1. AcTeF [P6̄m2, No. 187]: r²SCAN+rVV10 volume of the unit cell (Z = 1) 78.99 Å³
2. ordered Zr₀.₅Ti₀.₅TaNb₂Ge₂ [I4mm, No. 107]: r²SCAN+rVV10 volume of the unit cell (24 atoms) 414.5 Å³
3. NaNiSn [P2₁/c, No. 14]: r2SCAN volume of the unit cell (Z = 4) 263.3 Å³
4. Ge5Te3 [P-3m1]: r²SCAN+rVV10 volume of the unit cell (80 atoms) 2154 Å³
5. LaYMo₂N₆ [Amm2, No. 38]: PBEsol volume of the unit cell 280.9 Å³, number of formula units Z 2
6. ordered Hf₀.₇₅Zr₀.₂₅S₂ [P2/m, No. 10]: SevenNet-l3i5+D3(BJ) (machine-learned potential) volume of the unit cell (12 atoms) 261.1 Å³
7. tetragonal europium orthovanadate [I4₁/amd, No. 141]: B3LYP volume of the unit cell (24 atoms) 341.3 Å³
8. Sm₂GaTe [Cmcm, No. 63]: r2SCAN volume of the unit cell 449.4 Å³, number of atoms in the cell 16
9. CaCrO₂ [P4/mmm, No. 123]: r²SCAN+U volume of the unit cell 48.48 Å³, number of formula units Z 1, volume per atom 12.12 Å³
10. CuAu-ordered GaAlN₂: AM05 volume of the unit cell 43.62 Å³, number of formula units Z 1
11. MoNi₅ [P6̄2m, No. 189]: EAM (force field) volume of the unit cell (Z = 1) 69.70 Å³, volume per atom 11.62 Å³
12. Pt₇Ni [I4/mmm, No. 139]: SevenNet-l3i5 (machine-learned potential) (remark: not the ground state) volume of the unit cell (Z = 2) 244.1 Å³
13. Cr₄C₃ [C2/m, No. 12]: PBEsol volume of the unit cell (14 atoms) 128.1 Å³
14. Pu₂Sn [P6₃/mmc, No. 194]: r2SCAN volume of the unit cell (Z = 2) 166.4 Å³, volume per atom 27.74 Å³
15. beta-quartz germanium dioxide [P6₂22, No. 180]: r2SCAN volume of the unit cell (Z = 3) 147.8 Å³
16. HfCo₂Sn₂ [Pmmn, No. 59]: r2SCAN volume of the unit cell 174.2 Å³, number of formula units Z 2
17. K₃TaBr₈ [P6₃mc, No. 186]: r²SCAN+rVV10 volume of the unit cell 780.7 Å³, number of formula units Z 2, volume per atom 32.53 Å³
18. CaMgSi [Pnma]: r2SCAN volume of the unit cell 273.4 Å³, number of formula units Z 4
19. CrB-type scandium monosilicide [Cmcm, No. 63]: r2SCAN volume of the unit cell 144.7 Å³, number of formula units Z 4
20. LiSrCuCl₆ [P312, No. 149]: PBEsol volume of the unit cell 209.8 Å³, number of atoms in the cell 9
21. MgHgZnSe₃ [P3m1, No. 156]: MACE-MPA-0 (machine-learned potential) volume of the unit cell (6 atoms) 163.3 Å³
22. sulvanite Cu3NbTe4 [P-43m]: r²SCAN+rVV10 volume of the unit cell (8 atoms) 205.9 Å³
23. UAuP₂ [I4/mmm, No. 139]: PBEsol volume of the unit cell 271.8 Å³, number of atoms in the cell 16, volume per atom 16.99 Å³
24. RbBrF [I4/mmm, No. 139]: PET-MAD-S 1.6+D3(BJ) (machine-learned potential) volume of the unit cell 313.5 Å³, number of atoms in the cell 12